r²SCAN run on Y4Cu3Au (space group Pmm2) finished: permittivity at 633 nm (ε1) = -9.9, permittivity at 633 nm (ε2) = 12